DFT results

At the PET-MAD-S 1.6 (machine-learned potential) level, tetragonal BaSc<sub>4</sub>Al<sub>5</sub> (P4/mmm) shows a volume of 21.6 Å^3/atom.
According to r2SCAN, monoclinic ScTa<sub>2</sub>C<sub>2</sub> (C2/c) has a C44 of 123 GPa, a C55 of 139 GPa, a C66 of 72.1 GPa, a C15 of 15.3 GPa, a C25 of -22.1 GPa and a C35 of 25.1 GPa.
At the vdW-DF-cx level, trigonal LaPtSbO<sub>6</sub> (P312) shows a volume of 14.2 Å^3/atom.
At the r2SCAN level, cubic K<sub>4</sub>AgZn<sub>3</sub>F<sub>12</sub> (Im-3m) shows an average electron effective mass of 9.40 m₀.